formula; symmetry; functional; largest Pockels coefficient [pm/V]; largest n3r [pm/V]; largest n3r over the permittivity along the field [pm/V]
Ga2Te3; I41md; r2SCAN and r2SCAN+rVV10; 1.05; 18.7; 2.21
monoclinic MgGeF4; C2, #5; r2SCAN and r2SCAN+rVV10; 2.18; 8.26; 1.44
monoclinic NH4BeF3 (ammonium trifluoroberyllate); P2_1/c, #14; r2SCAN+rVV10; 0.00; 0.00; 0.00
rhombohedral AlGaAsP; R3m, #160; r²SCAN; 1.86; 49.8; 4.51
orthorhombic barium indium oxide; -; r²SCAN; 2.57; 21.5; 1.28
orthorhombic Zn4CdSe4S; Imm2, #44; r²SCAN; 3.07; 47.8; 5.04
tetragonal MoTiY2O8; I-4, #82; r²SCAN; 4.36; 42.9; 2.55
rhombohedral VAg3SeS3; R3m, #160; r2SCAN and r2SCAN+rVV10; 1.30; 16.8; 2.83
Na4BeAlSi4O12Cl; I-4; r²SCAN; 0.34; 1.15; 0.24
hexagonal AuLa3GeS7; P6_3, #173; r²SCAN; 0.94; 17.2; 1.09